{"compound": "Ba5Sc6O14", "space_group": "Cmc21", "method": "PBE0", "volume of the unit cell [Å³]": 1843, "number of atoms in the cell": 100}
{"compound": "Zr₂RuZn", "space_group": "P4/mmm", "method": "r²SCAN+D3(BJ)-ATM", "volume of the unit cell [Å³]": 70.78, "number of atoms in the cell": 4}
{"compound": "FeRuAl₂", "space_group": "P4/mmm", "method": "SevenNet-l3i5 (machine-learned potential)", "volume of the unit cell (4 atoms) [Å³]": 52.13}
{"compound": "C₂₆H₂₆Br₂N₂Te₃", "space_group": "P1̄", "method": "HSE06+D3(BJ)", "unit-cell volume (Z = 2) [Å³]": 1327, "volume per atom [Å³]": 11.24}
{"compound": "MoSi2-type AlAu₂", "method": "PBEsol", "unit-cell volume (6 atoms) [Å³]": 97.76}
{"compound": "Sn₃GeO₈", "space_group": "Pmmm", "method": "rigid-ion Morse (force field)", "unit-cell volume [Å³]": 135.8, "number of formula units Z": 1}
{"compound": "Tl2Ti5O11", "space_group": "P21/m", "method": "r²SCAN+U+rVV10", "volume of the unit cell [Å³]": 613.1, "number of atoms in the cell": 36}
{"compound": "SrPrCuGaO₅", "space_group": "Cc", "method": "r2SCAN", "volume of the conventional unit cell (36 atoms) [Å³]": 484.6, "volume per atom [Å³]": 13.46}
{"compound": "Fe₄Co₄Pt", "space_group": "Imm2", "method": "PET-OMat-S (machine-learned potential)", "volume of the unit cell [Å³]": 214.2, "number of atoms in the cell": 18}
{"compound": "Tl₂Hg₃S₄", "space_group": "C2/c", "method": "r²SCAN+D4", "unit cell volume (Z = 4) [Å³]": 936.4}
{"compound": "Hf5ZrNb2Mn11", "space_group": "Pm", "method": "r2SCAN", "unit cell volume (Z = 1) [Å³]": 310.8}
{"compound": "CoPt₅Ni₂", "space_group": "I4/mmm", "method": "EAM (force field)", "unit cell volume [Å³]": 213.2, "number of formula units Z": 2}
{"compound": "Mo₂Ag₂CuAl₃", "space_group": "P4mm", "method": "HISS", "cell volume (Z = 1) [Å³]": 120.7, "volume per atom [Å³]": 15.09}
{"compound": "GaAlNP", "space_group": "P3m1", "method": "PBEsol", "unit cell volume [Å³]": 60.11, "number of formula units Z": 1}
{"compound": "NaLaGe", "space_group": "Pnma", "method": "HSE06", "cell volume V (Z = 4) [Å³]": 327.8}
{"compound": "Ni₂Pd₅", "space_group": "P3̄", "method": "r2SCAN", "cell volume V [Å³]": 294.2, "number of atoms in the cell": 21, "volume per atom [Å³]": 14.01}
{"compound": "filled skutterudite EuRu₄Sb₁₂", "method": "r²SCAN+D4", "unit-cell volume [Å³]": 806.5, "number of atoms in the cell": 34}
{"compound": "Mg₂₄HgZn₇O₃₂", "space_group": "P4/mmm", "method": "r2SCAN", "volume of the conventional unit cell [Å³]": 613.1, "number of atoms in the cell": 64, "volume per atom [Å³]": 9.580}
{"compound": "V₃W₆Co₃C₂", "space_group": "Imm2", "method": "PBE", "unit cell volume (Z = 4) [Å³]": 710.1, "volume per atom [Å³]": 12.68}
{"compound": "Nb₂Co₃Al", "space_group": "Cmmm", "method": "r2SCAN", "unit-cell volume [Å³]": 157.6, "number of atoms in the cell": 12}
{"compound": "NaMg₂TiF₈", "space_group": "Cmmm", "method": "r²SCAN+U", "volume of the conventional unit cell (24 atoms) [Å³]": 285.6, "volume per atom [Å³]": 11.90}
{"compound": "Mg₂GeSe₄", "space_group": "Fd3̄m", "method": "SevenNet-0+D3(BJ) (machine-learned potential)", "volume of the conventional unit cell [Å³]": 1292, "number of formula units Z": 8}
{"compound": "WPd₄", "space_group": "I4/m", "method": "HSE06", "cell volume [Å³]": 146.9, "number of formula units Z": 2, "volume per atom [Å³]": 14.69}
{"compound": "Sc₄Au₃In", "space_group": "R3̄m", "method": "r2SCAN", "unit cell volume (hexagonal axes, Z = 3) [Å³]": 481.9, "volume per atom [Å³]": 20.08}
{"compound": "Tl₂SnBr₆", "space_group": "Fm3̄m", "method": "r²SCAN+rVV10", "volume of the conventional unit cell (36 atoms) [Å³]": 1125}
{"compound": "GaB2NSb2", "space_group": "P3m1", "method": "r2SCAN", "conventional cell volume [Å³]": 97.38, "number of atoms in the cell": 6}
{"compound": "Rb₂NaLiCa₄I₁₂", "space_group": "P2₁/c", "method": "r²SCAN+rVV10", "unit cell volume (80 atoms) [Å³]": 3199, "volume per atom [Å³]": 39.99}
{"compound": "Ta₂Au₂In", "space_group": "I4/mmm", "method": "HSE06", "unit cell volume (10 atoms) [Å³]": 188.1, "volume per atom [Å³]": 18.81}
{"compound": "LaNaO₂", "space_group": "R3̄m", "method": "PBEsol", "cell volume (hexagonal axes, Z = 3) [Å³]": 236.8}
{"compound": "PbCd5Te2S4", "space_group": "P1", "method": "r2SCAN", "unit-cell volume (Z = 1) [Å³]": 355.8}
{"compound": "LuSc3Ga2Al2O12", "space_group": "R3", "method": "SevenNet-0 (machine-learned potential)", "volume of the unit cell (hexagonal axes, 60 atoms) [Å³]": 640.6}
{"compound": "scandium niobate", "space_group": "P2₁", "method": "MACE-MPA-0 (machine-learned potential)", "volume of the unit cell [Å³]": 136.0, "number of formula units Z": 2, "volume per atom [Å³]": 11.33}